Simulation summary

Li₂SiSe₃ (Cc, no. 9) by HSE06 hybrid DFT (remark: without LO-TO splitting) → top zone-centre optical mode 485 cm⁻¹
LaScAl₄ (Pmma, no. 51) by r2SCAN meta-GGA → formation enthalpy -0.50 eV/atom